| Formula | Symmetry | Method | Result |
|---|---|---|---|
| orthorhombic GaIn₂N₃ | Imm2 | TASK | direction-averaged hole mass mh (harmonic mean) 0.227 m_e; 50th-percentile optical transition energy 6.591 eV |
| triclinic BaSc₂Se₄O₁₂ | P-1 | mBJ | direction-averaged hole mass mh (harmonic mean) 2.117 m_e |